r2SCAN with HSE06 band edges run on cubic ordered ZnSe0.75S0.25 (space group No. 215), interstitial Se (Se_i) finished: (2+/+) charge transition level above the VBM = 0.06 eV, (2+/+) charge transition level below the CBM = 2.52 eV, (+/0) charge transition level above the VBM = 0.57 eV, donor ionization energy (+/0) = 2.01 eV
r²SCAN run on monoclinic HfO2 (space group P21/c), vacancy of Hf next to interstitial Li (remark: the host may rearrange around v_Hf–Li_i(+1)) finished: (+/−) charge transition level above the VBM = 0.67 eV
HSE06 run on monoclinic SrSi7N10 (space group No. 7), C incorporated on the N sublattice (C_N), Wyck. 2a, frac. coords. 0.63 0.13 0.3 finished: (3+/2+) charge transition level above the VBM = 0.81 eV, (3+/2+) charge transition level below the CBM = 4.52 eV, (2+/+) charge transition level above the VBM = 0.90 eV, (2+/+) charge transition level below the CBM = 4.43 eV, (+/0) charge transition level above the VBM = 1.16 eV, donor ionization energy (+/0) = 4.16 eV
DD-RSH-CAM run on tetragonal Ba3Y2O6 (space group No. 139), K incorporated on the Ba sublattice (K_Ba), Wyckoff 4e, x = 0, y = 0, z = 0.18 finished: (+/−) charge transition level above the VBM = 1.68 eV, (+/−) charge transition level below the CBM = 3.65 eV
HSE06 run on hexagonal zinc telluride (space group No. 186), Ho incorporated on the Zn sublattice (Ho_Zn) (remark: 4f levels left out) finished: (+/−) charge transition level above the VBM = 1.98 eV, (+/−) charge transition level below the CBM = 0.37 eV
r2SCAN with HSE06 band edges run on monoclinic Lu(SeO3)F (space group No. 11), Hf incorporated on the Lu sublattice (Hf_Lu) finished: (+/0) charge transition level above the VBM = 3.62 eV, donor ionization energy (+/0) = 1.79 eV, acceptor ionization energy (0/−) = 3.74 eV, (0/−) charge transition level below the CBM = 1.67 eV
r2SCAN+rVV10 with HSE06 band edges run on rhombohedral Sc3In3ZrSe8 (space group No. 166), Tm incorporated on the In sublattice (Tm_In) (remark: further charges may be stable; 4f levels left out) finished: (2+/+) charge transition level above the VBM = 0.12 eV, (2+/+) charge transition level below the CBM = 0.17 eV
r2SCAN with HSE06 band edges run on orthorhombic Ga2GeO5 (space group No. 63), interstitial O (O_i) finished: (0/2−) charge transition level above the VBM = 2.39 eV, (0/2−) charge transition level below the CBM = 2.16 eV
HSE06 run on cubic polonium dioxide (space group No. 225), interstitial O (O_i) (remark: further charges may be stable) finished: (4+/2+) charge transition level above the VBM = 0.66 eV, (4+/2+) charge transition level below the CBM = 1.92 eV, (2+/0) charge transition level above the VBM = 0.69 eV, (2+/0) charge transition level below the CBM = 1.89 eV, (0/2−) charge transition level above the VBM = 0.72 eV, (0/2−) charge transition level below the CBM = 1.86 eV
r2SCAN with HSE06 band edges run on triclinic BiCuW2O8 (space group No. 2), F incorporated on the O sublattice (F_O), Wyckoff site 2i, x = 0.5, y = 0.73, z = 0.92 (remark: further charges may be stable) finished: (+/0) charge transition level above the VBM = 1.54 eV, donor ionization energy (+/0) = 0.81 eV
HSE06 run on orthorhombic Ba2VN3 (space group No. 64), C incorporated on the N sublattice (C_N), Wyckoff 8e, x = 0.25, y = 0.28, z = 0.25 finished: (+/0) charge transition level above the VBM = 0.36 eV, donor ionization energy (+/0) = 2.04 eV, acceptor ionization energy (0/−) = 0.90 eV, (0/−) charge transition level below the CBM = 1.51 eV
r2SCAN with HSE06 band edges run on orthorhombic bismuth triborate, Si incorporated on the B sublattice (Si_B), Wyck. 4a, frac. coords. 0.07 0.67 0.55 (remark: further charges may be stable) finished: (+/0) charge transition level above the VBM = 4.55 eV, donor ionization energy (+/0) = 0.82 eV
r2SCAN with HSE06 band edges run on rhombohedral SrZr4(PO4)6 (space group No. 148), interstitial Sr (Sr_i) (remark: further charges may be stable) finished: (2+/+) charge transition level above the VBM = 5.33 eV, (2+/+) charge transition level below the CBM = 1.08 eV
r2SCAN with HSE06 band edges run on Li3SbO4 (space group P2/c), Ni on Li's site, site 2e at 0 0.65 0.25 (remark: further charges may be stable) finished: (3+/2+) charge transition level above the VBM = 0.40 eV, (3+/2+) charge transition level below the CBM = 4.75 eV, (2+/+) charge transition level above the VBM = 1.32 eV, (2+/+) charge transition level below the CBM = 3.83 eV, (+/0) charge transition level above the VBM = 4.88 eV, donor ionization energy (+/0) = 0.26 eV
HSE06 run on diamond-cubic Ge (space group Fd-3m), interstitial F next to interstitial F finished: (0/2−) charge transition level above the VBM = 0.68 eV, (0/2−) charge transition level below the CBM = 0.07 eV
r2SCAN with HSE06 band edges run on monoclinic Sr3B2S6 (space group No. 15), vacant B site (Va_B) (remark: further charges may be stable) finished: (+/−) charge transition level above the VBM = 1.56 eV, (+/−) charge transition level below the CBM = 1.74 eV, (−/3−) charge transition level above the VBM = 2.54 eV, (−/3−) charge transition level below the CBM = 0.76 eV
HSE06 run on rutile tin dioxide, complex formed by a vacant O site and Ga incorporated on the Sn sublattice (Va_O–Ga_Sn) (remark: at or just beyond a band edge in HSE06) finished: (+/0) charge transition level above the VBM = 2.89 eV, donor ionization energy (+/0) = -0.05 eV
HSE06 run on brownmillerite-type Sr2In2O5, Sn incorporated on the In sublattice (Sn_In), Wyck. 4a, frac. coords. 0 0 0.49 finished: (+/0) charge transition level above the VBM = 2.28 eV, donor ionization energy (+/0) = 0.03 eV
r2SCAN with HSE06 band edges run on tetragonal Cu2BeSiS4 (space group No. 121), P incorporated on the Si sublattice (P_Si) finished: (+/0) charge transition level above the VBM = 1.20 eV, donor ionization energy (+/0) = 1.51 eV, acceptor ionization energy (0/−) = 1.44 eV, (0/−) charge transition level below the CBM = 1.27 eV, (−/2−) charge transition level above the VBM = 2.58 eV, (−/2−) charge transition level below the CBM = 0.13 eV
DD-RSH-CAM run on monoclinic Sr2Bi2O5 (space group No. 11), Li incorporated on the Sr sublattice (Li_Sr), Wyckoff 2e, x = 0.11, y = 0.25, z = 0.15 (remark: further charges may be stable) finished: acceptor ionization energy (0/−) = 1.70 eV, (0/−) charge transition level below the CBM = 2.37 eV
r2SCAN+rVV10 with HSE06 band edges run on orthorhombic Ba2MgBiSb (space group No. 36), La incorporated on the Ba sublattice (La_Ba), Wyck. 4a, frac. coords. 0 0.03 0 (remark: further charges may be stable) finished: (+/0) charge transition level above the VBM = 1.18 eV, donor ionization energy (+/0) = 0.02 eV
HSE06 run on monoclinic dysprosium iodate (space group No. 14), S incorporated on the O sublattice (S_O), Wyckoff 4e, x = 0.37, y = 0.66, z = 0.05 (remark: 4f levels left out) finished: (4+/3+) charge transition level above the VBM = 1.46 eV, (4+/3+) charge transition level below the CBM = 3.45 eV, (3+/2+) charge transition level above the VBM = 1.47 eV, (3+/2+) charge transition level below the CBM = 3.44 eV, (2+/0) charge transition level above the VBM = 1.63 eV, (2+/0) charge transition level below the CBM = 3.27 eV
HSE06 run on diamond cubic Si (space group Fd-3m), P on Si's site next to interstitial Si (remark: P_Si–Si_i(+1) has rearranged away from the named sites; P_Si–Si_i(0) has rearranged away from the named sites) finished: (+/0) charge transition level above the VBM = 0.50 eV, donor ionization energy (+/0) = 0.65 eV
r2SCAN+rVV10 with HSE06 band edges run on CdZn3Se4 (space group Amm2), Se vacancy, site 2b at 0.5 0 0.86 finished: (2+/0) charge transition level above the VBM = 0.62 eV, (2+/0) charge transition level below the CBM = 1.41 eV
r²SCAN run on cubic boron arsenide, boron–arsenic divacancy (Va_B–Va_As) (remark: v_As–v_B(-1) can rearrange into a lower defect; v_As–v_B can rearrange into a lower defect) finished: acceptor ionization energy (0/−) = 0.45 eV
PBE0 run on zircon-type hafnium silicate, complex formed by La incorporated on the Hf sublattice and La incorporated on the Hf sublattice (La_Hf–La_Hf) finished: (+/0) charge transition level above the VBM = 0.67 eV, acceptor ionization energy (0/−) = 0.87 eV, (−/2−) charge transition level above the VBM = 1.17 eV
HSE06 run on ZnGaON (space group Pca21), Si on Ga's site (remark: further charges may be stable) finished: (+/0) charge transition level above the VBM = 2.65 eV, donor ionization energy (+/0) = 0.03 eV
r2SCAN with HSE06 band edges run on orthorhombic TiSn3O8 (space group No. 71), F incorporated on the O sublattice (F_O), 8m site at (0.24, 0, 0.19) (remark: further charges may be stable) finished: (+/0) charge transition level above the VBM = 3.04 eV, donor ionization energy (+/0) = 0.72 eV
DD-RSH-CAM run on monoclinic C6H11N3 (space group No. 15), vacant N site (Va_N), 8f (0.22, 0.03, 0.06) (remark: further charges may be stable) finished: (+/−) charge transition level above the VBM = 4.73 eV, (+/−) charge transition level below the CBM = 2.81 eV
HSE06 run on monoclinic Cu2CdSiSeS3 (space group No. 8), Pr incorporated on the Cd sublattice (Pr_Cd) (remark: 4f levels left out) finished: (+/0) charge transition level above the VBM = 2.06 eV, donor ionization energy (+/0) = 0.03 eV
DD-RSH-CAM run on YMgAlSe4 (space group Imma), Se vacancy, site 8i at 0.24 0.25 1.0 (remark: further charges may be stable) finished: (2+/+) charge transition level above the VBM = 1.66 eV, (2+/+) charge transition level below the CBM = 0.09 eV, (+/0) charge transition level above the VBM = 1.73 eV, donor ionization energy (+/0) = 0.02 eV
PBE0 run on beta-Ga2O3 (space group C2/m), C on O's site next to Hf on Ga's site (remark: the host may rearrange around C_O–Hf_Ga(+2)) finished: (2+/+) charge transition level above the VBM = 2.34 eV